With PBEsol, we obtain for K2WCl6 (Fm-3m) a cell volume of 901.4 Å³ and a number of atoms in the cell of 36.